First-principles data

Crystal  Symmetry  Theory  Elastic constant C44 [GPa]  Elastic constant C55 [GPa]  Elastic constant C66 [GPa]  Elastic constant C14 [GPa]  Elastic constant C15 [GPa]  Elastic constant C16 [GPa]
C13H16N4O3  P-1  r²SCAN+rVV10  10.6  8.0  10.6  -0.3  -1.1  5.2